Computed values

BHF2 (P41212) by r2SCAN+D4 -> cell volume 200.6 Å³, number of atoms in the cell 16
ordered Ta0.25Nb0.75Ni (I4mm) by r2SCAN+rVV10 -> cell volume 227.7 Å³, number of atoms in the cell 16
VSrBaO4 (Cc) by r2SCAN+U -> cell volume 474.3 Å³, number of atoms in the cell 28
AlB2-type TaB2 (P6/mmm) by r2SCAN -> cell volume (3 atoms) 27.43 Å³
face-centered cubic ruthenium metal by r2SCAN -> cell volume (4 atoms) 54.24 Å³
pseudocubic Si3P4 (P-43m) by r2SCAN -> cell volume 131.0 Å³, number of atoms in the cell 7
Ti4GeN3 (P63/mmc) by PBEsol -> cell volume (16 atoms) 174.1 Å³
zirconium germanate (P-4m2) by MACE-MPA-0 (machine-learned potential) -> cell volume (Z = 1) 66.26 Å³
Fe2BaOSe2 (Pmmn) by r2SCAN -> cell volume 272.3 Å³, number of formula units Z 2
TcOF2 (I4/mcm) by r2SCAN+rVV10 -> cell volume 221.1 Å³, number of atoms in the cell 16
Al2Ga4Ca3 (C2/m) by PBEsol -> cell volume 386.4 Å³, number of formula units Z 2
CsKNb2O6 (P4/mmm) by r2SCAN+rVV10 -> cell volume 132.7 Å³, number of atoms in the cell 10